Calculated properties

According to r2SCAN+rVV10, thallium chloride (Pm-3m) has a D_calc of 7.29 g/cm³, an energy relative to competing phases of -215 meV atom⁻¹ and a cohesive energy E_c of 3.05 eV/atom. Experiment gives it a density of 7.0183 g/cm³ and a cohesive energy of 508 kJ/mol, or 2.63 eV per atom (heats of formation).

According to r2SCAN, Nb5Re4Ir9Pd2 (P4/mmm) has a D_calc of 17.38 g/cm³, a cohesive energy E_c of 7.17 eV/atom and a DOS at E_F of 0.62 per eV per atom.

At the PBEsol level, thortveitite-type yttrium disilicate shows a total (electronic + ionic) dielectric constant of 9.1.

At the r2SCAN+rVV10 level, RbTlTe3 (Cm) shows a D_calc of 6.12 g/cm³ and a cohesive energy E_c of 2.68 eV/atom.